Simulation summary

ZrCuGaSe3 [Cmcm], (110) surface, 10.8 Å film | PBEsol | conduction band minimum below the vacuum level: 4.45 eV
Ca2LaAlN [P2/m] | r2SCAN+rVV10 | density of states within about 0.4 eV of the Fermi energy: 0.745 states/eV per atom